DFT results

cubic CsHgCl3 (Pm-3m)
functional: hybrid DFT (HSE06)
calculated band-gap energy: 0.5 eV